At the HSE06+D3 level, CsZnInAs2 [P21/c] shows a total spin moment of 0.00 μB per formula unit.
According to PBEsol, Ca$_3$CuFe$_2$O$_8$ [Pmmm, orthorhombic] (remark: another spin order may be lower) has a total spin moment of 6.74 μB per formula unit.